1. ordered In0.75Ga0.25Sb (P-4m2, No. 115): GGA-PBEsol unit cell volume (8 atoms) 264.8 Å³, volume per atom 33.10 Å³
2. Bi3In4Cs (P-3m1, No. 164): r2SCAN+rVV10 cell volume V 312.0 Å³, number of atoms in the cell 8
3. CsRb2FeO3 (C2/m): PBE+U unit-cell volume 627.8 Å³, number of atoms in the cell 28
4. NbO2 (P21/c): GGA-PBEsol volume of the unit cell 137.3 Å³, number of atoms in the cell 12
5. Pt8MoHf (P-1, No. 2): PET-MAD-S 1.6 (machine-learned potential) unit cell volume 156.9 Å³, number of formula units Z 1, volume per atom 15.69 Å³
6. FrScSe2 (P63/mmc): SG4 volume of the unit cell 229.3 Å³, number of formula units Z 2, volume per atom 28.66 Å³
7. GaHfSb (P4/nmm, No. 129): r²SCAN unit cell volume (Z = 2) 127.3 Å³, volume per atom 21.22 Å³
8. BiPbNaTe3 (Imm2, No. 44): r²SCAN unit-cell volume 402.1 Å³, number of atoms in the cell 12